Computed values

| Compound | Space group | Functional | Result |
|---|---|---|---|
| tetragonal TiPt9In2 | P4/mmm, No. 123 | r2SCAN | quadrupole coupling size (In) 25.8 MHz; highest NQR line (In) 4.30 MHz |
| rhombohedral CaNiSc4O8 | R3m, No. 160 | r²SCAN+U | quadrupole coupling size (Ni) 1.75 MHz; highest NQR line (Ni) 0.873 MHz |
| rhombohedral La2TiP2N6 | R-3m, No. 166 | r2SCAN | quadrupole coupling size (N) 0.697 MHz; highest NQR line (N) 0.573 MHz |
| monoclinic Na2CaOsCl8 | P2/m, No. 10 | r²SCAN+rVV10 | quadrupole coupling size (Ca) 4.59 MHz; highest NQR line (Ca) 0.927 MHz |
| trigonal SrLaIr2Ga2 | P-3m1, No. 164 | r2SCAN | quadrupole coupling size (La) 57.4 MHz; highest NQR line (La) 12.3 MHz; field gradient Vzz (Ga) 14.2 ×10²¹ V/m²; field gradient's asymmetry (Ga) 0.00; quadrupole coupling size (Ga) 58.7 MHz; highest NQR line (Ga) 29.4 MHz |
| CuGeSe3 | P21/m | r²SCAN+rVV10 | quadrupole coupling size (Ge) 7.87 MHz; highest NQR line (Ge) 1.27 MHz |
| trigonal LiBiSnCl6 | P-31c, No. 163 | r²SCAN+rVV10 | quadrupole coupling size (Bi) 40.7 MHz; highest NQR line (Bi) 6.79 MHz; field gradient Vzz (Sn) 0.139 ×10²¹ V/m²; field gradient's asymmetry (Sn) 0.00; field gradient Vzz (Cl) 9.89 ×10²¹ V/m²; field gradient's asymmetry (Cl) 0.76 |
| orthorhombic BaSc2S4 | Cmcm, No. 63 | r2SCAN | quadrupole coupling size (Sc) 16.5 MHz; highest NQR line (Sc) 3.47 MHz |
| monoclinic Bi2MgRuO6 | P2_1/c, No. 14 | r2SCAN | quadrupole coupling size (Mg) 4.75 MHz; highest NQR line (Mg) 1.35 MHz; field gradient Vzz (Ru) 8.50 ×10²¹ V/m²; field gradient's asymmetry (Ru) 0.25; quadrupole coupling size (Ru) 94.6 MHz; highest NQR line (Ru) 28.0 MHz |
| monoclinic KMgZnBr5 | C2/c, No. 15 | r²SCAN+rVV10 | quadrupole coupling size (Mg) 6.29 MHz; highest NQR line (Mg) 1.81 MHz; field gradient Vzz (Zn) -1.14 ×10²¹ V/m²; field gradient's asymmetry (Zn) 0.48; quadrupole coupling size (Zn) 3.35 MHz; highest NQR line (Zn) 0.965 MHz |
| VMoNi | P4/nmm | r2SCAN | quadrupole coupling size (Mo) 0.322 MHz; highest NQR line (Mo) 0.097 MHz; field gradient Vzz (Ni) -1.12 ×10²¹ V/m²; field gradient's asymmetry (Ni) 0.00; quadrupole coupling size (Ni) 4.37 MHz; highest NQR line (Ni) 2.19 MHz |
| hexagonal Sc3Cu3GeSi2 | P-62m, No. 189 | r2SCAN | quadrupole coupling size (Cu) 5.33 MHz; highest NQR line (Cu) 2.67 MHz; field gradient Vzz (Ge) 0.88 ×10²¹ V/m²; field gradient's asymmetry (Ge) 0.00; quadrupole coupling size (Ge) 4.17 MHz; highest NQR line (Ge) 0.696 MHz |
| orthorhombic PdAu14Ga | Amm2, No. 38 | r2SCAN | quadrupole coupling size (Ga) 8.72 MHz; highest NQR line (Ga) 4.73 MHz |
| tetragonal BaAu4Al4 | P4_2/nmc, No. 137 | r2SCAN | quadrupole coupling size (Al) 2.95 MHz; highest NQR line (Al) 0.882 MHz |
| Pd8Al2Ge | C2/m | r2SCAN | quadrupole coupling size (Ge) 16.5 MHz; highest NQR line (Ge) 2.71 MHz |
| Ca2TiNbO6 | P21/m | r²SCAN+U | quadrupole coupling size (Nb) 56.0 MHz; highest NQR line (Nb) 9.31 MHz |
| SrGeSe2 | Pmn21 | r²SCAN+rVV10 | quadrupole coupling size (Ge) 16.6 MHz; highest NQR line (Ge) 2.69 MHz |
| monoclinic Bi2AlS4I | C2/m, No. 12 | r²SCAN+rVV10 | quadrupole coupling size (Al) 9.55 MHz; highest NQR line (Al) 2.82 MHz; field gradient Vzz (I) 30.1 ×10²¹ V/m²; field gradient's asymmetry (I) 0.71; quadrupole coupling size (I) 500 MHz; highest NQR line (I) 139 MHz |
| rhombohedral ScMo2Fe9 | R-3m, No. 166 | r2SCAN | quadrupole coupling size (Mo) 2.23 MHz; highest NQR line (Mo) 0.670 MHz |
| trigonal BaSrZn2O2Se2 | P3m1, No. 156 | r2SCAN | quadrupole coupling size (Sr) 72.3 MHz; highest NQR line (Sr) 12.1 MHz |
| orthorhombic Cu6GaGe | Pmm2, No. 25 | r2SCAN | quadrupole coupling size (Ge) 9.30 MHz; highest NQR line (Ge) 1.52 MHz |
| monoclinic Sr2ZrTaO6 | C2/m, No. 12 | r2SCAN | quadrupole coupling size (Zr) 4.66 MHz; highest NQR line (Zr) 1.33 MHz; field gradient Vzz (Ta) -1.72 ×10²¹ V/m²; field gradient's asymmetry (Ta) 0.61; quadrupole coupling size (Ta) 132 MHz; highest NQR line (Ta) 27.2 MHz |
| orthorhombic TbNiGa2 | Cmcm, No. 63 | r2SCAN | quadrupole coupling size (Ga) 27.4 MHz; highest NQR line (Ga) 13.7 MHz |
| monoclinic Ag3MnI2F6 | C2/m, No. 12 | r²SCAN+U | quadrupole coupling size (I) 507 MHz; highest NQR line (I) 152 MHz |
| tetragonal LaHfPd6 | P4/mmm, No. 123 | r2SCAN | quadrupole coupling size (Hf) 268 MHz; highest NQR line (Hf) 57.4 MHz |
| hexagonal BeMoN2 | P6_3mc, No. 186 | r2SCAN | quadrupole coupling size (Mo) 2.87 MHz; highest NQR line (Mo) 0.860 MHz |
| Na2NiF5 | C2/c | r²SCAN+U | quadrupole coupling size (Ni) 38.7 MHz; highest NQR line (Ni) 19.4 MHz |
| trigonal Sr2PdAl6 | P-3m1, No. 164 | r2SCAN | quadrupole coupling size (Pd) 34.0 MHz; highest NQR line (Pd) 10.2 MHz; field gradient Vzz (Al) -1.88 ×10²¹ V/m²; field gradient's asymmetry (Al) 0.52; quadrupole coupling size (Al) 6.67 MHz; highest NQR line (Al) 1.91 MHz |
| Zr3Ti2Ge3 | P63/mcm | r2SCAN | quadrupole coupling size (Ti) 6.57 MHz; highest NQR line (Ti) 1.41 MHz; field gradient Vzz (Ge) 7.30 ×10²¹ V/m²; field gradient's asymmetry (Ge) 0.02; quadrupole coupling size (Ge) 34.6 MHz; highest NQR line (Ge) 5.77 MHz |
| orthorhombic MnCoNi14 | Amm2, No. 38 | r2SCAN | quadrupole coupling size (Co) 48.2 MHz; highest NQR line (Co) 10.2 MHz |
| monoclinic Rb2Sc2TiS6 | C2/m, No. 12 | r²SCAN+rVV10 | quadrupole coupling size (Sc) 0.856 MHz; highest NQR line (Sc) 0.178 MHz; field gradient Vzz (Ti) -0.38 ×10²¹ V/m²; field gradient's asymmetry (Ti) 0.56; quadrupole coupling size (Ti) 2.26 MHz; highest NQR line (Ti) 0.469 MHz |
| rhombohedral Mg2Zn15Ga2 | R-3m, No. 166 | r2SCAN | quadrupole coupling size (Ga) 24.9 MHz; highest NQR line (Ga) 12.4 MHz |